C12H26S2 in P-1 by r²SCAN+rVV10 shifted to the HSE06 gap → refractive index at 589 nm (at 36° from c) 1.67, refractive index at 589 nm (at 20° from a) 1.67, refractive index at 589 nm (at 29° from b) 1.72
Ba7Hf4O13(O2)2 in No. 15 by HSE06 → calculated least direct gap 5.15 eV
BaGa2As2O7 in No. 155 by r2SCAN → highest polar longitudinal frequency 989 cm-1
Fe0.75In1.25O3 in R-3c, random alloy by HSE06 → calculated band gap 3.3 eV
C8H32Mg2N2O24 in No. 2 by r²SCAN+rVV10 shifted to the HSE06 gap → refractive index at long wavelengths 1.56, electronic permittivity 2.43, refractive index at 589 nm 1.58, birefringence at long wavelengths 0.108, birefringence at 589 nm 0.121, Abbe number 35
Ca2Zn3S3Te2 in R3m by r²SCAN+rVV10 → formation energy -1.2 eV per atom
WMo3Fe8 in No. 156 by r2SCAN → volume 13 Å³ per atom
Ag2TeS in No. 36 by r²SCAN + spin-orbit coupling (remark: The undoped crystal's own electrons and holes change the coefficient by 10 μV/K or more up to 10²⁰ per cm³ at 300 K, up to 10²⁰ at 600 K and up to 10²¹ at 900 K, and the second set's often at heavier doping and lower temperature too. Those values, of which some even have their sign reversed, hang on the overlap, and on giving electrons and holes the same relaxation time. r2SCAN can close a real gap. HSE06 gives these bands no gap) → undoped Seebeck coefficient (a, 300 K) -2 μV/K, undoped Seebeck coefficient (a, 600 K) -1 μV/K, undoped Seebeck coefficient (a, 900 K) 2 μV/K, undoped Seebeck coefficient (b, 300 K) -18 μV/K, undoped Seebeck coefficient (b, 600 K) -32 μV/K, undoped Seebeck coefficient (b, 900 K) -41 μV/K